HfZrRh2Pd2Ag2 [Pmmm], 1 + 1 superlattice by r2SCAN meta-GGA -> mean distance from Hf to its 12 nearest neighbours 2.839 Å